According to r2SCAN, manganese tetraboride (MnB$_4$) [Pnnm] (at T = 600 K) (remark: metallic, and in good metals electrons carry most of the heat; by PBEsol, their part is 20 W/(m K) at 300 K; the lattice part leaves out scattering by electrons, so may be too high) has a lattice component of thermal conductivity (κ$_l$) of 27 W/m-K, a κ$_L$ (isotopically pure) of 28 W/m-K, a phonon thermal conductivity for a grain size of 100 nm of 18 W/m-K, a lattice contribution to the thermal diffusivity of 5.5 mm²/s, a constant-volume heat capacity of 4.85 MJ/(m³ K) and a heat-capacity-weighted anharmonic linewidth-to-frequency ratio in percent of 0.97.
According to r2SCAN, Zn$_3$BeS$_4$ [R3m] (at T = 300 K) has a κ$_L$,a of 19 W/m-K, a lattice thermal conductivity along the b axis of 19 W/m-K and a lattice thermal conductivity along [001] of 17 W/m-K.
According to r2SCAN+rVV10, CsErZnTe$_3$ [Cmcm] (at T = 300 K) has a κ$_L$,a of 1.9 W/m-K, a lattice thermal conductivity along the b axis of 0.48 W/m-K and a lattice thermal conductivity along [001] of 1.2 W/m-K.
According to r2SCAN, NaEr(SO4)2 [P21/m] (at 300 K) has a κ$_L$,a of 2.1 W/m-K, a lattice thermal conductivity along the b axis of 2.1 W/m-K and a lattice thermal conductivity along [001] of 0.95 W/m-K.
According to r2SCAN, HfZr3O8 [P1] (at 600 K) has a lattice component of thermal conductivity (κ$_l$) of 4.3 W/m-K, a κ$_L$ (isotopically pure) of 4.3 W/m-K, a phonon thermal conductivity for a grain size of 100 nm of 3.5 W/m-K, a lattice contribution to the thermal diffusivity of 1.3 mm²/s, a constant-volume heat capacity of 3.38 MJ/(m³ K) and a heat-capacity-weighted anharmonic linewidth-to-frequency ratio in percent of 4.1.
According to r2SCAN+rVV10, MgGaAlSe4 [I-4] (at 600 K) has a κ$_L$,a of 3.2 W/m-K, a lattice thermal conductivity along the b axis of 3.2 W/m-K and a lattice thermal conductivity along [001] of 4.3 W/m-K.
According to r2SCAN+rVV10, Ba$_3$B$_2$S$_6$ [C2/c] (at T = 300 K) has a κ$_L$,a of 1.9 W/m-K, a lattice thermal conductivity along the b axis of 1.8 W/m-K and a lattice thermal conductivity along [001] of 1.5 W/m-K.
At the r2SCAN+U level, CuFeF$_6$ [R$\bar{3}$] (at T = 600 K) shows a lattice component of thermal conductivity (κ$_l$) of 4.6 W/m-K, a κ$_L$ (isotopically pure) of 4.7 W/m-K, a phonon thermal conductivity for a grain size of 100 nm of 4.1 W/m-K, a lattice contribution to the thermal diffusivity of 1.4 mm²/s, a constant-volume heat capacity of 3.30 MJ/(m³ K) and a heat-capacity-weighted anharmonic linewidth-to-frequency ratio in percent of 4.1.
According to r2SCAN+U+rVV10, BiI3-type iron(III) chloride (at T = 300 K) has a lattice component of thermal conductivity (κ$_l$) of 3.4 W/m-K, a κ$_L$ (isotopically pure) of 3.4 W/m-K, a phonon thermal conductivity for a grain size of 100 nm of 2.5 W/m-K, a lattice contribution to the thermal diffusivity of 2.0 mm²/s, a constant-volume heat capacity of 1.66 MJ/(m³ K) and a heat-capacity-weighted anharmonic linewidth-to-frequency ratio in percent of 2.9.
At the r2SCAN+rVV10 level, SrCuScTe2Se [Cmcm] (at 600 K) shows a κ$_L$,a of 1.6 W/m-K, a lattice thermal conductivity along the b axis of 0.88 W/m-K and a lattice thermal conductivity along [001] of 1.1 W/m-K.
According to r2SCAN, WTeO$_6$ [R$\bar{3}$] (at T = 300 K) has a κ$_L$,a of 25 W/m-K, a lattice thermal conductivity along the b axis of 25 W/m-K and a lattice thermal conductivity along [001] of 34 W/m-K.
At the r2SCAN level, Ca$_2$ZrO$_4$ [Pbam] (at T = 600 K) shows a lattice component of thermal conductivity (κ$_l$) of 4.4 W/m-K, a κ$_L$ (isotopically pure) of 4.4 W/m-K, a phonon thermal conductivity for a grain size of 100 nm of 3.7 W/m-K, a lattice contribution to the thermal diffusivity of 1.5 mm²/s, a constant-volume heat capacity of 2.95 MJ/(m³ K) and a heat-capacity-weighted anharmonic linewidth-to-frequency ratio in percent of 4.7.
According to r2SCAN+rVV10, Ca$_5$Te$_4$Se [Immm] (at T = 600 K) has a κ$_L$,a of 3.4 W/m-K, a lattice thermal conductivity along the b axis of 3.8 W/m-K and a lattice thermal conductivity along [001] of 2.8 W/m-K.
According to r2SCAN+rVV10, Mg$_3$Ga$_2$Se$_6$ [R3] (at T = 300 K) has a lattice component of thermal conductivity (κ$_l$) of 4.2 W/m-K, a κ$_L$ (isotopically pure) of 4.3 W/m-K, a phonon thermal conductivity for a grain size of 100 nm of 2.3 W/m-K, a lattice contribution to the thermal diffusivity of 2.9 mm²/s, a constant-volume heat capacity of 1.47 MJ/(m³ K) and a heat-capacity-weighted anharmonic linewidth-to-frequency ratio in percent of 1.3.
According to r2SCAN, Na2UTeO7 [Ama2] (at 300 K) has a lattice component of thermal conductivity (κ$_l$) of 1.5 W/m-K, a κ$_L$ (isotopically pure) of 1.5 W/m-K, a phonon thermal conductivity for a grain size of 100 nm of 1.3 W/m-K, a lattice contribution to the thermal diffusivity of 0.60 mm²/s, a constant-volume heat capacity of 2.42 MJ/(m³ K) and a heat-capacity-weighted anharmonic linewidth-to-frequency ratio in percent of 6.1.
According to r2SCAN, hafnium germanate (HfGeO$_4$) [I4$_1$/amd] (at T = 600 K) has a κ$_L$,a of 6.0 W/m-K, a lattice thermal conductivity along the b axis of 6.0 W/m-K and a lattice thermal conductivity along [001] of 7.0 W/m-K.